trigonal GeS2 (P3_121), ε_biax = +0.75% in the (0001) plane by CHGNet 0.3.0 (machine-learned potential) => ΔE vs. the undeformed cell 0.252 meV/atom, average in-plane stress (σxx + σyy)/2 (tensile > 0) 0.235 GPa